Computed values

InGaS3 (R3m, #160) by r2SCAN+rVV10 -> shear modulus 24 GPa, Young's modulus 61 GPa
AlN, Ca–Zn complex (Ca_{Al}–Zn_{Al}) by PBE0 -> binding energy (positive if they attract) (Ca_Al(+1) + Zn_Al(0) → Ca_Al–Zn_Al(+1)) 0.36 eV, binding energy (positive if they attract) (Ca_Al(0) + Zn_Al(0) → Ca_Al–Zn_Al(0)) 0.42 eV, binding energy (positive if they attract) (Ca_Al(0) + Zn_Al(-1) → Ca_Al–Zn_Al(-1)) 0.41 eV, binding energy (positive if they attract) (Ca_Al(-1) + Zn_Al(-1) → Ca_Al–Zn_Al(-2)) -0.54 eV
C14H14MnN10 (P21/c, #14) by r2SCAN+rVV10 -> net magnetic moment 0.00 μB/atom
Y2ScRh4Ge3 (P-4m2, #115) by r2SCAN meta-GGA -> unscreened plasma energy of free electrons 3.41 eV, least unscreened plasma energy over polarisations 3.03 eV, lowest plasmon 15.04 eV, sunlight absorbed by an opaque piece 47 %, daylight through a 10 nm film 26 %, width of hyperbolic range 0.00 eV